Calculated properties

r²SCAN run on orthorhombic Li₃MnGe₄As₂ (Pmmn) finished: ΔH_f = -0.3 eV atom⁻¹
r²SCAN run on hexagonal Ba₂PtNiSb₂ (P-6m2) finished: ΔH_f = -0.9 eV atom⁻¹
PBEsol run on Nb7Ni6 (R-3m) finished: ΔH_f = -0.2 eV atom⁻¹
WC run on CaSb2O6 (C2/m) (remark: doubtful: it includes the strain energy of another functional's geometry) finished: ΔH_f = -1.8 eV atom⁻¹
HSE06 run on monoclinic GaB₃N₂P₂ (Pm) (remark: doubtful: it includes the strain energy of another functional's geometry) finished: ΔH_f = -0.2 eV atom⁻¹
LDA run on trigonal Li₂HfI₆ (P-31m) finished: ΔH_f = -1.5 eV atom⁻¹
r²SCAN run on orthorhombic HfCoGe (Pnma) finished: ΔH_f = -0.6 eV atom⁻¹
r²SCAN run on Ga3C (P-1) finished: ΔH_f = 0.0 eV atom⁻¹